CoNiMn2 [P-6m2] by HSE06 (remark: doubtful: the run may have ended in a false, metastable or unconverged electronic or spin state) => cell volume 80.40 Å³, number of formula units Z 2
CsTh2Sb3 [P21/m] by r2SCAN+rVV10 => cell volume (12 atoms) 450.7 Å³, volume per atom 37.56 Å³
Nb11Os [Immm] by vdW-DF3-opt1 => cell volume (Z = 2) 413.1 Å³
SrPbGeO4 [P212121] by HSE06 => cell volume (28 atoms) 443.8 Å³
ScAuGe [P63mc] by r2SCAN => cell volume (6 atoms) 111.9 Å³
NaPbTiBiO6 [F-43m] by r2SCAN => cell volume 520.3 Å³, number of formula units Z 4
Ba2Ca2As2O [I4/mmm] by r2SCAN => cell volume 377.3 Å³, number of atoms in the cell 14
AgBSeS [Cc] by r2SCAN => cell volume (Z = 4) 339.2 Å³, volume per atom 21.20 Å³